HgPb2S2Te (#119) was studied in DFT (PBEsol), where its volume of the unit cell equals 410.8 Å³ and its number of atoms in the cell equals 12.
Within r2SCAN+rVV10, SnCu2K2Te4 (#72) is found to have a unit cell volume of 1117 Å³, a number of atoms in the cell of 36 and a volume per atom of 31.04 Å³.
Ra2CdPoO6 (Fm-3m) was studied in r2SCAN meta-GGA, where its unit-cell volume (Z = 4) equals 644.0 Å³.
Ca4Li4Si2S5 (#164) was studied in r2SCAN meta-GGA, where its unit cell volume equals 297.8 Å³ and its number of formula units Z equals 1.
Within DFT (PBEsol), zinc germanium arsenide (ZnGeAs2) (#33) is found to have a unit cell volume (16 atoms) of 357.5 Å³ and a volume per atom of 22.34 Å³.
Within PET-OMat-S (machine-learned potential), GaInPSb (#156) is found to have a unit cell volume of 226.3 Å³, a number of atoms in the cell of 8 and a volume per atom of 28.28 Å³.
AuLa3S6 (#2) was studied in DFT (PBEsol), where its unit cell volume equals 248.0 Å³ and its number of atoms in the cell equals 10.
Within DFT (PBEsol), Mg2LaSi2 (#139) is found to have a unit-cell volume of 210.7 Å³ and a number of formula units Z of 2.
scheelite zirconium germanate was studied in r2SCAN meta-GGA, where its unit cell volume (Z = 4) equals 252.1 Å³ and its volume per atom equals 10.50 Å³.
Zr8NiPtAl2 (P422) was studied in DFT (PBEsol), where its unit-cell volume (Z = 1) equals 235.1 Å³.
Within r2SCAN meta-GGA, In3Ba3Ge2SbO14 (#150) is found to have a cell volume of 368.8 Å³, a number of atoms in the cell of 23 and a volume per atom of 16.04 Å³.
InLi3 (#225) was studied in r2SCAN meta-GGA, where its volume of the unit cell equals 293.4 Å³, its number of atoms in the cell equals 16 and its volume per atom equals 18.34 Å³.
RhAsS (#31) was studied in PET-OMat-S (machine-learned potential), where its cell volume (Z = 2) equals 102.9 Å³ and its volume per atom equals 17.16 Å³.
RuHfSi (#62) was studied in DFT (PBEsol), where its volume of the conventional unit cell (Z = 4) equals 185.8 Å³ and its volume per atom equals 15.48 Å³.
PtLi2C2 (#164) was studied in r2SCAN meta-GGA, where its unit cell volume (5 atoms) equals 66.35 Å³ and its volume per atom equals 13.27 Å³.
NbCuO3 (#148) was studied in DFT (PBEsol), where its conventional cell volume (hexagonal axes, Z = 6) equals 333.7 Å³.